Simulation summary

Crystal  Symmetry  Functional  Colour CIELAB (L*)  Colour CIELAB (a*)  Colour CIELAB (b*)  Colour CIELAB (C*)
lanthanum rhodium antimonide (La2Rh2Sb)  P4/mbm  r2SCAN meta-GGA  76  1  2  2
Ti-Ru compound Ti5Ru3  P4/mmm  r2SCAN meta-GGA  81  0.00  -1  1